crystal & method & interface energy per unit area [J/m²] \\
\hline
Y$_3$Si$_5$/Ga$_2$AsP(001) Schottky junction & r2SCAN & -0.15 \\
YGe on 6H-SiC(000-1) & r2SCAN & 1.70 \\
La$_5$Si$_3$/Si(001) Schottky junction, with In segregated at the interface & r2SCAN & 0.12 \\
Mo$_3$Si/Si(111) Schottky junction, with Ga segregated at the interface & r2SCAN & 1.22 \\
NbGe2 on diamond(110) & r2SCAN & 3.75 \\
Nb$_6$C$_5$/GaN(0001) Schottky junction & r2SCAN & 0.12 \\
ScPt on β-Ga2O3(001) & r2SCAN & -2.57 \\
TaNi$_2$Ga/3C-SiC(001) Schottky junction & r2SCAN & 0.89 \\
ZrVSi/AlN(000-1) Schottky junction & r2SCAN & 1.91 \\
Ti$_5$Si$_3$/Si(110) Schottky junction, with Y segregated at the interface & r2SCAN & 0.10 \\
TaRh$_3$/Ge(111) Schottky junction & r2SCAN & 0.89 \\
Y/AlP(110) Schottky junction & r2SCAN & -2.38 \\
ScRh/β-Ga$_2$O$_3$(-201) Schottky junction & r2SCAN & -1.63 \\
ZrSi on Si(001), with segregated Ag & r2SCAN & 1.64 \\
Al on O-terminated diamond(111) & r2SCAN & -6.98 \\
Pd$_5$In$_3$/AlGaAs$_2$(001) Schottky junction & r2SCAN & 0.80 \\
Rh2Si on 4H-SiC(000-1) & r2SCAN & 1.31 \\
TiSi2 on SiGe(110) & r2SCAN & 1.49 \\
TiSi2 on c-BN(001) & r2SCAN & 3.75 \\
Sc$_3$Si$_5$/Si(001) Schottky junction, with Au segregated at the interface & r2SCAN & 0.67 \\
YZn$_{12}$/α-Ga$_2$O$_3$(0001) Schottky junction & r2SCAN & -0.22 \\
Ni3Si on Si(001), with segregated Cl & r2SCAN & 0.82 \\
Cr/SiGe(001) Schottky junction & r2SCAN & 1.05 \\
W$_5$Si$_3$/c-BN(110) Schottky junction & r2SCAN & 3.90 \\
ErAu2 on Si(001) & r2SCAN & 0.64 \\
Zr$_5$Si$_3$/InAlP$_2$(001) Schottky junction & r2SCAN & -0.19 \\
MgEr/O-terminated diamond(001) Schottky junction & r2SCAN & -7.78 \\
K on InAs(001) & r2SCAN & -0.410 \\
Zr$_3$Cu$_4$Si$_2$/GaAs(110) Schottky junction & r2SCAN & 0.33 \\
Ti$_5$Si$_3$/AlGaAs$_2$(001) Schottky junction & r2SCAN & 0.82 \\
AuCu/4H-SiC(000-1) Schottky junction & r2SCAN & 1.72 \\
PdIn/InGaAs$_2$(110) Schottky junction & r2SCAN & 0.72 \\